Calculated properties

Calculations on La8As3PTe4 [R-3m] with r2SCAN+rVV10 yield an E_above_hull of 1 meV/atom, an E_coh of 5.44 eV per atom, a D(EF) of 0.43 per eV per atom, a bare linear specific-heat coefficient γb of 16.3 mJ/(mol K²), a calculated density of 6.23 g/cm³ and a formation energy with SOC of -1.905 eV per atom.
With r2SCAN, we obtain for Pt3Ru2V3 [Immm] an E_above_hull of 62 meV/atom, an E_coh of 5.90 eV per atom, a D(EF) of 0.80 per eV per atom, a bare linear specific-heat coefficient γb of 15.12 mJ/(mol K²), a calculated density of 13.76 g/cm³ and a formation energy with SOC of -0.442 eV per atom.
Calculations on Ir5MnTi4 [P4/mmm] with r2SCAN yield an E_above_hull of 55 meV/atom, an E_coh of 6.59 eV per atom, a D(EF) of 0.74 per eV per atom, a bare linear specific-heat coefficient γb of 17.5 mJ/(mol K²), a calculated density of 13.54 g/cm³ and a formation energy with SOC of -0.821 eV per atom.
Calculations on GaCu3Ba [Imma] with r2SCAN yield an E_above_hull of 67 meV/atom, an E_coh of 3.45 eV per atom, a D(EF) of 0.38 per eV per atom, a bare linear specific-heat coefficient γb of 4.50 mJ/(mol K²) and a calculated density of 6.55 g/cm³.
Calculations on ordered V7W0.5Mo0.5 [Cmmm] with r2SCAN yield an E_above_hull of 13 meV/atom, an E_coh of 4.97 eV per atom, a D(EF) of 1.17 per eV per atom, a bare linear specific-heat coefficient γb of 22.00 mJ/(mol K²), a calculated density of 7.53 g/cm³ and a formation energy with SOC of -0.032 eV per atom.
Calculations on Y5La2 [C2/c] with r2SCAN yield an E_above_hull of 22 meV/atom, an E_coh of 4.04 eV per atom, a D(EF) of 1.02 per eV per atom, a bare linear specific-heat coefficient γb of 16.80 mJ/(mol K²) and a calculated density of 4.87 g/cm³.
Calculations on Co3Mn4Sc2C3 [C2/c] with r2SCAN yield an E_above_hull of 124 meV/atom, an E_coh of 5.06 eV per atom, a D(EF) of 0.29 per eV per atom, a bare linear specific-heat coefficient γb of 8.0 mJ/(mol K²) and a calculated density of 6.29 g/cm³.
Calculations on WCrP2 [Imm2] with r2SCAN yield an E_above_hull of 91 meV/atom, an E_coh of 4.98 eV per atom, a D(EF) of 0.30 per eV per atom, a bare linear specific-heat coefficient γb of 2.80 mJ/(mol K²), a calculated density of 8.95 g/cm³ and a formation energy with SOC of -0.408 eV per atom.
With r2SCAN, we obtain for AlRuFeV [F-43m] an E_above_hull of 30 meV/atom, an E_coh of 5.28 eV per atom, a D(EF) of 0.06 per eV per atom, a bare linear specific-heat coefficient γb of 0.56 mJ/(mol K²) and a calculated density of 7.89 g/cm³.
With r2SCAN, we obtain for V2CoIr2CuAl2 [P-4m2] an E_above_hull of 55 meV/atom, an E_coh of 5.51 eV per atom, a D(EF) of 0.28 per eV per atom, a bare linear specific-heat coefficient γb of 5.20 mJ/(mol K²), a calculated density of 10.49 g/cm³ and a formation energy with SOC of -0.580 eV per atom.
With r2SCAN, we obtain for AlPd3Ca2Si4 [P-4m2] an E_above_hull of 50 meV/atom, an E_coh of 4.57 eV per atom, a D(EF) of 0.36 per eV per atom, a bare linear specific-heat coefficient γb of 8.5 mJ/(mol K²) and a calculated density of 5.10 g/cm³.
With r2SCAN, we obtain for Zn2PtCo [Fm-3m] an E_above_hull of 61 meV/atom, an E_coh of 3.66 eV per atom, a D(EF) of 0.27 per eV per atom, a bare linear specific-heat coefficient γb of 2.52 mJ/(mol K²), a calculated density of 12.03 g/cm³ and a formation energy with SOC of -0.308 eV per atom.
Calculations on Ga2AuSc5 [I4/mcm] with r2SCAN yield an E_above_hull of 49 meV/atom, an E_coh of 4.28 eV per atom, a D(EF) of 0.82 per eV per atom, a bare linear specific-heat coefficient γb of 15.36 mJ/(mol K²), a calculated density of 5.58 g/cm³ and a formation energy with SOC of -0.637 eV per atom.
With r2SCAN, we obtain for Pt2Pd5Ti5 [C2/m] an E_above_hull of 100 meV/atom, an E_coh of 5.27 eV per atom, a D(EF) of 0.76 per eV per atom, a bare linear specific-heat coefficient γb of 21.6 mJ/(mol K²), a calculated density of 10.44 g/cm³ and a formation energy with SOC of -0.654 eV per atom.
With r2SCAN, we obtain for MgCu2Si [Cmcm] an E_above_hull of 110 meV/atom, an E_coh of 3.63 eV per atom, a D(EF) of 0.36 per eV per atom, a bare linear specific-heat coefficient γb of 3.36 mJ/(mol K²) and a calculated density of 5.18 g/cm³.
Calculations on Zn3Mn4V2C3 [C2/c] with r2SCAN yield an E_above_hull of 88 meV/atom, an E_coh of 4.32 eV per atom, a D(EF) of 0.44 per eV per atom, a bare linear specific-heat coefficient γb of 12.5 mJ/(mol K²) and a calculated density of 6.60 g/cm³.
Calculations on Ru3Sr8N8 [C2/m] with r2SCAN yield an E_above_hull of 10 meV/atom, an E_coh of 4.46 eV per atom, a D(EF) of 0.50 per eV per atom, a bare linear specific-heat coefficient γb of 22.4 mJ/(mol K²) and a calculated density of 5.04 g/cm³.
With r2SCAN, we obtain for ordered Hf1.5Zr0.5Cu [P4mm] an E_above_hull of 0.0 meV/atom, an E_coh of 5.58 eV per atom, a D(EF) of 0.47 per eV per atom, a bare linear specific-heat coefficient γb of 3.30 mJ/(mol K²), a calculated density of 11.15 g/cm³ and a formation energy with SOC of -0.151 eV per atom.
With r2SCAN, we obtain for PdRh2CoSc4 [R-3m] an E_above_hull of 30 meV/atom, an E_coh of 5.30 eV per atom, a D(EF) of 0.40 per eV per atom, a bare linear specific-heat coefficient γb of 7.44 mJ/(mol K²) and a calculated density of 6.84 g/cm³.
Calculations on SnPd7As2Te2 [I4/mmm] with r2SCAN yield an E_above_hull of 21 meV/atom, an E_coh of 3.93 eV per atom, a D(EF) of 0.32 per eV per atom, a bare linear specific-heat coefficient γb of 9.0 mJ/(mol K²), a calculated density of 9.08 g/cm³ and a formation energy with SOC of -0.400 eV per atom.
Calculations on Sr6Ca2Co3Fe5O24 [P2] with r2SCAN+U yield an E_above_hull of 43 meV/atom, a D(EF) of 0.09 per eV per atom, a bare linear specific-heat coefficient γb of 8.8 mJ/(mol K²) and a calculated density of 5.33 g/cm³.
Calculations on Hf2MgSc [P4mm] with r2SCAN yield an E_above_hull of 44 meV/atom, an E_coh of 4.59 eV per atom, a D(EF) of 0.72 per eV per atom, a bare linear specific-heat coefficient γb of 6.76 mJ/(mol K²), a calculated density of 7.73 g/cm³ and a formation energy with SOC of 0.023 eV per atom.
With r2SCAN, we obtain for InPt3Ca3 [Cmcm] an E_above_hull of 29 meV/atom, an E_coh of 4.62 eV per atom, a D(EF) of 0.36 per eV per atom, a bare linear specific-heat coefficient γb of 5.95 mJ/(mol K²), a calculated density of 8.48 g/cm³ and a formation energy with SOC of -0.922 eV per atom.
Calculations on ZnCoCaP [P4/nmm] with r2SCAN yield an E_above_hull of 140 meV/atom, an E_coh of 3.52 eV per atom, a D(EF) of 0.44 per eV per atom, a bare linear specific-heat coefficient γb of 4.16 mJ/(mol K²) and a calculated density of 4.45 g/cm³.
With r2SCAN, we obtain for AuAgMg2Ba [I4mm] an E_above_hull of 20 meV/atom, an E_coh of 2.78 eV per atom, a D(EF) of 0.45 per eV per atom, a bare linear specific-heat coefficient γb of 5.35 mJ/(mol K²), a calculated density of 6.30 g/cm³ and a formation energy with SOC of -0.438 eV per atom.
With r2SCAN, we obtain for ordered LaZn2Ga0.5Al1.5 [P-4m2] an E_above_hull of 37 meV/atom, an E_coh of 3.23 eV per atom, a D(EF) of 0.30 per eV per atom, a bare linear specific-heat coefficient γb of 3.55 mJ/(mol K²) and a calculated density of 5.78 g/cm³.
Calculations on Al2Zn2Au4Sr3 [P-3m1] with r2SCAN yield an E_above_hull of 76 meV/atom, an E_coh of 3.23 eV per atom, a D(EF) of 0.52 per eV per atom, a bare linear specific-heat coefficient γb of 13.5 mJ/(mol K²), a calculated density of 7.57 g/cm³ and a formation energy with SOC of -0.599 eV per atom.
With r2SCAN, we obtain for Pt4Ba3As4 [Immm] an E_above_hull of 56 meV/atom, an E_coh of 4.66 eV per atom, a D(EF) of 0.36 per eV per atom, a bare linear specific-heat coefficient γb of 9.2 mJ/(mol K²), a calculated density of 9.42 g/cm³ and a formation energy with SOC of -0.966 eV per atom.
With r2SCAN, we obtain for Ga4MgCa [Immm] an E_above_hull of 35 meV/atom, an E_coh of 2.89 eV per atom, a D(EF) of 0.28 per eV per atom, a bare linear specific-heat coefficient γb of 4.02 mJ/(mol K²) and a calculated density of 4.78 g/cm³.
Calculations on Cu2V6O15 [P-1] with r2SCAN+U yield an E_above_hull of 15 meV/atom, a D(EF) of 0.14 per eV per atom, a bare linear specific-heat coefficient γb of 7.4 mJ/(mol K²) and a calculated density of 4.19 g/cm³.
With r2SCAN, we obtain for MoNi3Te4 [P-43m] an E_above_hull of 42 meV/atom, an E_coh of 3.76 eV per atom, a D(EF) of 0.67 per eV per atom, a bare linear specific-heat coefficient γb of 12.72 mJ/(mol K²), a calculated density of 6.86 g/cm³ and a formation energy with SOC of -0.169 eV per atom.
With r2SCAN, we obtain for TiNb5C5 [C2/m] an E_above_hull of 31 meV/atom, an E_coh of 7.53 eV per atom, a D(EF) of 0.33 per eV per atom, a bare linear specific-heat coefficient γb of 8.7 mJ/(mol K²) and a calculated density of 7.26 g/cm³.